[mTASK] Pb7Se6Te [C2/m] (remark: doubtful): hole mass (harmonic mean over directions) = 0.163 m_e
[WC] RbY2InS4 [P-6m2]: hole mass (harmonic mean over directions) = 0.914 m_e
[r2SCAN+D3(BJ)+SOC] C5H7Cl2N5 [Pnma]: hole mass (harmonic mean over directions) = 1.821 m_e
[BLYP] ordered Na0.75Li0.25S [C222] (remark: doubtful): hole mass (harmonic mean over directions) = 1.103 m_e
[r²SCAN] CaTl2SnSe4 [I-42m]: hole mass (harmonic mean over directions) = 0.454 m_e
[optB88-vdW] C16H4F6P2Se2 [P-1], under 3 GPa pressure: hole mass (harmonic mean over directions) = 1.759 m_e
[r2SCAN+D3(BJ)-ATM] KHI2 [I4/mcm]: hole mass (harmonic mean over directions) = 0.792 m_e
[GGA-PBEsol] RbSiH2 [C2]: hole mass (harmonic mean over directions) = 2.160 m_e, shear modulus (Hill average) = 2.75 GPa, Young's modulus (Hill average) = 7.55 GPa, Poisson's ratio (Hill average) = 0.375, longitudinal speed of sound in a polycrystal = 2.568 km/s
[r2SCAN+D3(BJ)] C5N4 [R3c], +2% isotropic strain within the (11-20) plane (remark: doubtful: two programs disagree under rev-vdW-DF2): hole mass (harmonic mean over directions) = 2.865 m_e
[GGA-PBEsol] PbAuF5 [P-1] (remark: doubtful): hole mass (harmonic mean over directions) = 0.488 m_e
[r²SCAN] ordered Mg0.25Cd0.25Hg0.5S [Cm]: hole mass (harmonic mean over directions) = 0.274 m_e
[SCAN] CaAsS3 [R-3]: hole mass (harmonic mean over directions) = 1.755 m_e
[LDA] CaGeTe2 [P4/mmm]: hole mass (harmonic mean over directions) = 0.113 m_e, shear modulus (Hill average) = 30.41 GPa, Young's modulus (Hill average) = 76.65 GPa, elastic constant C11 = 95.67 GPa, elastic constant C12 = 51.65 GPa
[GGA-PBEsol] BaCrO4 [I4_1/a]: hole mass (harmonic mean over directions) = 2.311 m_e
[optB88-vdW] ordered CdS0.5Se0.25Te0.25 [I-4]: hole mass (harmonic mean over directions) = 0.187 m_e
[BEEF-vdW] Lu2TaN3O [Immm]: hole mass (harmonic mean over directions) = 0.272 m_e